Computed values

compound  symmetry  functional  result
SrAl3Ge3  R-3  DFT (r2SCAN)  EFG V_zz (Sr) -1.79 ×10²¹ V/m²; Sr quadrupolar asymmetry parameter η_Q 0.00; absolute value of the nuclear quadrupole coupling constant of strontium 13.2 MHz; highest-frequency Sr NQR line 2.20 MHz; EFG V_zz (Al) 0.25 ×10²¹ V/m²; Al quadrupolar asymmetry parameter η_Q 0.47
NaLa2USe6  R3  r2SCAN+rVV10  EFG V_zz (Na) 0.24 ×10²¹ V/m²; Na quadrupolar asymmetry parameter η_Q 0.00; absolute value of the nuclear quadrupole coupling constant of sodium 0.592 MHz; highest-frequency Na NQR line 0.296 MHz
Ba3Al2N4  C2/c  DFT (r2SCAN)  EFG V_zz (Al) 1.15 ×10²¹ V/m²; Al quadrupolar asymmetry parameter η_Q 0.91; absolute value of the nuclear quadrupole coupling constant of aluminum 4.06 MHz; highest-frequency Al NQR line 1.09 MHz
CaCuMg14O16  Pmmm  r2SCAN+U  EFG V_zz (Ca) -3.95 ×10²¹ V/m²; Ca quadrupolar asymmetry parameter η_Q 0.62; absolute value of the nuclear quadrupole coupling constant of calcium 3.89 MHz; highest-frequency Ca NQR line 0.800 MHz; EFG V_zz (Cu) 25.1 ×10²¹ V/m²; Cu quadrupolar asymmetry parameter η_Q 0.43
Ti8IrSn2  Immm  DFT (r2SCAN)  EFG V_zz (Sn) -6.11 ×10²¹ V/m²; Sn quadrupolar asymmetry parameter η_Q 0.67
TaW3  Cmcm  DFT (r2SCAN)  EFG V_zz (Ta) 2.74 ×10²¹ V/m²; Ta quadrupolar asymmetry parameter η_Q 0.65; absolute value of the nuclear quadrupole coupling constant of tantalum 210 MHz; highest-frequency Ta NQR line 42.9 MHz
Cr2SeS2  Immm  DFT (r2SCAN)  EFG V_zz (S) -1.62 ×10²¹ V/m²; S quadrupolar asymmetry parameter η_Q 0.75; absolute value of the nuclear quadrupole coupling constant of sulfur 2.71 MHz; highest-frequency S NQR line 1.48 MHz
KNa2LiH4  Cmcm  DFT (r2SCAN)  EFG V_zz (K) 1.22 ×10²¹ V/m²; K quadrupolar asymmetry parameter η_Q 0.54; absolute value of the nuclear quadrupole coupling constant of potassium 1.78 MHz; highest-frequency K NQR line 0.933 MHz; EFG V_zz (Na) 0.048 ×10²¹ V/m²; Na quadrupolar asymmetry parameter η_Q 0.42
AcSbO2Se  Cmcm  DFT (r2SCAN)  EFG V_zz (Ac) 9.05 ×10²¹ V/m²; Ac quadrupolar asymmetry parameter η_Q 0.17; EFG V_zz (Sb) -23.8 ×10²¹ V/m²; Sb quadrupolar asymmetry parameter η_Q 0.16; absolute value of the nuclear quadrupole coupling constant of antimony 312 MHz; highest-frequency Sb NQR line 93.2 MHz
C8H18Si2  P2_1/c  r2SCAN+rVV10  EFG V_zz (Si) 3.11 ×10²¹ V/m²; Si quadrupolar asymmetry parameter η_Q 0.08
La3Zn2Si3  Cmcm  DFT (r2SCAN)  EFG V_zz (Zn) 1.67 ×10²¹ V/m²; Zn quadrupolar asymmetry parameter η_Q 0.45; absolute value of the nuclear quadrupole coupling constant of zinc 4.94 MHz; highest-frequency Zn NQR line 1.43 MHz
BiFeO4  I4_1md  r2SCAN+U  EFG V_zz (Bi) -13.1 ×10²¹ V/m²; Bi quadrupolar asymmetry parameter η_Q 0.10; absolute value of the nuclear quadrupole coupling constant of bismuth 134 MHz; highest-frequency Bi NQR line 22.3 MHz; EFG V_zz (Fe) 2.48 ×10²¹ V/m²; Fe quadrupolar asymmetry parameter η_Q 0.57
Pb5Ga2Cl12  C2/m  r2SCAN+rVV10  EFG V_zz (Ga) -2.67 ×10²¹ V/m²; Ga quadrupolar asymmetry parameter η_Q 0.33; absolute value of the nuclear quadrupole coupling constant of gallium 11.0 MHz; highest-frequency Ga NQR line 5.61 MHz
Ba5Sb2AsO  Cmc2_1  r2SCAN+rVV10  EFG V_zz (As) 19.2 ×10²¹ V/m²; As quadrupolar asymmetry parameter η_Q 0.11; absolute value of the nuclear quadrupole coupling constant of arsenic 145 MHz; highest-frequency As NQR line 72.5 MHz; EFG V_zz (O) -2.45 ×10²¹ V/m²; O quadrupolar asymmetry parameter η_Q 0.39
LaRhAl5  P4/mmm  DFT (r2SCAN)  EFG V_zz (Rh) -2.20 ×10²¹ V/m²; Rh quadrupolar asymmetry parameter η_Q 0.00
Sc2Mg2Ru  I4/mmm  DFT (r2SCAN)  EFG V_zz (Sc) 1.33 ×10²¹ V/m²; Sc quadrupolar asymmetry parameter η_Q 0.00; absolute value of the nuclear quadrupole coupling constant of scandium 7.05 MHz; highest-frequency Sc NQR line 1.51 MHz; EFG V_zz (Mg) 0.06 ×10²¹ V/m²; Mg quadrupolar asymmetry parameter η_Q 0.00